Computed values

With r2SCAN + spin-orbit coupling, we obtain for Ba3Sb2O6 [P-1, No. 2] a hole-band spin splitting of 0.00 meV, a spin-splitting parameter α of the valence band of 0.00 eV Å, a conduction band spin-splitting energy of 0.00 meV and a conduction band spin splitting parameter αc of 0.00 eV Å.

Calculations on a N-for-Se substitution in Mg2SeS [R-3m, No. 166] with r2SCAN with HSE06 band edges (remark: further charges may be stable) yield a no. of unpaired e⁻ (charge 0) of 1 and a no. of unpaired e⁻ (charge -1) of 0.00.

With DFT-r2SCAN, we obtain for Zr2Mn3Fe [Ama2] (remark: metallic, and in good metals electrons carry most of the heat) a B/G of 1.28, a longitudinal wave speed cL of 5.01 km s⁻¹, a speed of sound (transverse waves) of 3.10 km s⁻¹, an average sound speed v_avg of 3.42 km s⁻¹, a ΘD of 404 K and a κ_min of 0.98 W m⁻¹ K⁻¹.

Calculations on Y2MnGa10 [I4/mmm, No. 139] with DFT-r2SCAN yield an occupation n_4d per Y atom of 2.0, an occupied Y 4d band center relative to the Fermi level of -2.89 eV, an occupation n_3d per Mn atom of 5.8, an occupied Mn 3d band center relative to the Fermi level of -2.66 eV, an occupation n_4s per Ga atom of 1.0 and an occupied Ga 4s band center relative to the Fermi level of -7.05 eV.

With r2SCAN+U+rVV10, we obtain for RbHgV2Br8 [C2/m, No. 12] a volume of 33.6 Å³/atom.

With SevenNet-l3i5 (machine-learned potential), we obtain for YTa2Si2C [P4/mmm, No. 123] a lowest zone-centre optic mode frequency (negative when imaginary) of -230.0 cm^-1.

With DFT-r2SCAN, we obtain for In2GaAlO6 [Cm, No. 8] a calculated band gap of 2.45 eV.

With DFT-r2SCAN, we obtain for Au3In/InGaP2(001) an interfacial energy of 0.28 J/m^2.

Calculations on electrons in BiP5 [P21/m] with r2SCAN + spin-orbit coupling (remark: The undoped crystal's own electrons and holes change the coefficient by 10 μV/K or more up to 10²⁰ per cm³ at 300 K, up to 10²⁰ at 600 K and up to 10²¹ at 900 K, and the second set's often at heavier doping and lower temperature too. Those values hang on the overlap, and on giving electrons and holes the same relaxation time. r2SCAN can close a real gap. HSE06 gives these bands no gap) yield a maximum power factor divided by relaxation time at 300 K of 3.9 ×10¹⁰ W/(m K² s), a maximum power factor divided by relaxation time at 600 K of 13 ×10¹⁰ W/(m K² s) and a maximum power factor divided by relaxation time at 900 K of 19 ×10¹⁰ W/(m K² s).

With DFT-HSE06, we obtain for HgCd3Se2Te2 [Amm2, No. 38] (using the PbCd3Se2Te2 cell parameters) a calculated band gap of 0.76 eV.

With OFR2, we obtain for SrCa3Cu2 [P4mm, No. 99] a volume of 29.1 Å³/atom.

With DFT-r2SCAN, we obtain for ZnWN2 [P63mc] (at 600 K) a median free path of the heat carriers of 18 nm, a median group velocity vg of the heat carriers of 3.3 km s⁻¹ and a median τ of heat-carrying phonons of 4.8 ps.

With r2SCAN+rVV10, we obtain for amorphous Al0.82Si0.18Ox (remark: a learned potential made the glass) a density ρ of 3.05 g cm⁻³.

With DFT-r2SCAN, we obtain for Ti4MoCu3 [P4mm, No. 99] an electronic density of states near the Fermi level (within about 0.2 eV) of 0.806 states/eV per atom.

Calculations on NbVGe2Sb2 [P4mm] with DFT-r2SCAN yield a shear elastic modulus of 94.8 GPa, a Young's modulus of 228 GPa, a Poisson's ratio ν of 0.20, a density ρ of 8.09 g cm⁻³, a bulk modulus under hydrostatic loading of 128 GPa and a universal anisotropic index of 0.07.

With DFT-r2SCAN, we obtain for the (1 1 4) face of Ba3LaB24 [P4/mmm, No. 123] (12 B termination above Ba3La) a surface formation energy of 1.87 J/m^2.

Calculations on Tl3Bi3PuS8 [R-3m] with DFT-HSE06 yield a calculated band gap of 1.17 eV.

Calculations on Gd on Tl's site in TlTaS3 [Pnma] with r2SCAN with HSE06 band edges (remark: further charges may be stable; 4f levels left out) yield a transition level ε(2+/+) measured down from the CBM of 0.02 eV and a transition level ε(+/0) measured down from the CBM of 0.00 eV.

With DFT-r2SCAN, we obtain for Ba2Al2O5 [Imma, No. 74] an occupation n_5p per Ba atom of 5.8, a VBM-referenced center of mass of the occupied Ba 5p partial DOS of -10.23 eV, an occupation n_3p per Al atom of 0.8, a VBM-referenced center of mass of the occupied Al 3p partial DOS of -3.60 eV, an occupation n_2p per O atom of 5.3 and a VBM-referenced center of mass of the occupied O 2p partial DOS of -2.05 eV.

With DFT-r2SCAN, we obtain for Ag2HgSiS4 [I-42m, No. 121] a single-crystal elastic constant C11 of 77.4 GPa, a single-crystal elastic constant C12 of 56.1 GPa, a single-crystal elastic constant C13 of 54.7 GPa, a single-crystal elastic constant C33 of 79.8 GPa, a single-crystal elastic constant C44 of 19.0 GPa and a single-crystal elastic constant C66 of 25.9 GPa.

Calculations on Co3As [Cmcm, No. 63] with DFT-r2SCAN yield a L* (CIELAB colour) of 82, a colour parameter a* of 0.00, a CIE b* of 2 and a CIELAB chroma C* of 2.

With r2SCAN+U, we obtain for TlFeIrO6 [P312, No. 149] a density of states effective mass for electrons of 1.9 mₑ, an effective conduction band density of states (300 K) of 6.4e+19 cm^-3, an energy separation to the next conduction band of the same spin of 0.23 eV, a hole eff. mass of 2.5 mₑ, a density of states effective mass of holes of 2.2 mₑ and a hole effective density of states (Nv) at 300 K of 8.3e+19 cm^-3.

Calculations on Rb4PoS [R-3m, No. 166] with r2SCAN+rVV10 yield a hole effective mass mh* in the (001) plane of 3.8 mₑ.

Calculations on CoCu3C6N6 [P-31m, No. 162] with DFT (LDA) yield an orientationally averaged effective hole mass (harmonic average) of 2.025 mₑ.

Calculations on 3R β-CuCNS [R3m] with PBEsol+D3(BJ) yield a formation enthalpy of 0.19 eV/atom.

With r2SCAN+rVV10, we obtain for Cs2NpSnS4 [P2/m] a NN Np–S separation of 2.67 Å, a NN Sn–S separation of 2.89 Å and a NN Cs–S separation of 3.41 Å.

With r2SCAN+rVV10, we obtain for P42/mnm MgH2(100) on Cm B4C(010) a work per unit area to separate the interface into two free surfaces of 3.03 J/m^2, a shortest interatomic distance across the interface of 1.19 Å and an interfacial dipole energy of 0.32 eV.

With DFT-r2SCAN, we obtain for MnCo3Zn [Cmcm] a product of resistivity and electron mean free path along the least favourable axis of 15.7 ×10⁻¹⁶ Ω m² and a current spin polarization of 75 %.

With rev-vdW-DF2, we obtain for Mg2PtAuGa [C2/c, No. 15] (remark: doubtful: it includes the strain energy of another functional's geometry) a formation enthalpy of -0.60 eV/atom.

Calculations on Ba2Sr2Zn4Si3Ge [I4mm, No. 107] with r2SCAN+SOC yield a formation enthalpy of -0.44 eV/atom.

Calculations on Ra5HO4 [C2/m, No. 12] with DFT-r2SCAN yield a Vzz(H) of -0.02 ×10²¹ V/m².

Calculations on an As vacancy in Be2Si2As3P [C2, No. 5] (4c site (0.25, 0.26, 0.77), most favorable growth conditions for this defect) with r2SCAN with HSE06 band edges yield a charge-state +1 formation energy (EF at the VB maximum) of 1.89 eV, a charge-state 0 formation energy (EF at the VB maximum) of 2.67 eV and a charge-state -1 formation energy (EF at the VB maximum) of 4.05 eV.